DFT results

formula & symmetry & theory & mean atomic volume [Å³/atom] \\
\hline
TiWPtAl3 & Amm2 & r2SCAN+SOC & 15 \\